First-principles data

formula & symmetry & case & theory & result & experiment \\
\hline
Au2FeZr6 & P-62m & - & r²SCAN & reflectance (450 nm) 53 %; reflectance (550 nm) 53 %; reflectance (633 nm) 57 %; reflectance (650 nm) 56 % & - \\
pyrite-type lead dioxide & - & Co incorporated on the Pb sublattice (Co_Pb), 1 in 8 & HSE03 & theoretical widest gap near the Fermi level 0.279 eV; theoretical gap between filled and empty levels 0.279 eV & undoped PbO2 (β, P42/mnm): optical gap = 1.7 eV \\